{"compound": "V2Mo2O11", "space_group": "Imm2, no. 44", "method": "DFT-HSE06", "calculated least direct gap [eV]": 3.44, "calculated band gap with spin-orbit coupling [eV]": 2.78}
{"compound": "ordered Hf0.5Zr0.5SSe", "system": "two-dimensional (2D) nanosheet", "method": "DFT-HSE06", "remark": "doubtful", "ionization potential [eV]": 6.40}